Compound; Space group; Method; Remark; Result
In4As3P; Pmm2, #25; GW (G₀W₀@r2SCAN); -; "calculated E_g^dir 0.57 eV; quasiparticle renormalization factor Z at the VBM 0.73; spectral weight of the quasiparticle peak at the CBM 0.75; calculated band gap with SOC 0.48 eV; calculated direct band gap with SOC 0.48 eV"
In2SnTe4; I-4; r2SCAN+SOC; The undoped crystal's own electrons and holes change the coefficient by 10 μV/K or more up to 10¹⁹ per cm³ at 600 K and up to 10¹⁹ at 900 K, and the second set's often at heavier doping and lower temperature too. Those values, of which some even have their sign reversed, hang on the gap, and on giving electrons and holes the same relaxation time. r2SCAN usually makes a gap too narrow. HSE06 gives these bands a gap of 0.66 eV; "Seebeck tensor component S_aa at room temperature without doping 201 μV/K; Seebeck tensor component S_aa at 600 K without doping 124 μV/K; Seebeck tensor component S_aa at 900 K without doping 84 μV/K; intrinsic c-axis thermopower at room temperature -725 μV/K; intrinsic c-axis thermopower at 600 K -395 μV/K; intrinsic c-axis thermopower at 900 K -289 μV/K"
Pd2CuSn4; C2/m, #12; PBEsol; -; V/N 20.3 Å^3/atom
Heusler Ni2HfAl; -; r2SCAN; -; "average QTAIM charge of Ni -1.41 e; average QTAIM charge of Hf 1.54 e; average QTAIM charge of Al 1.28 e"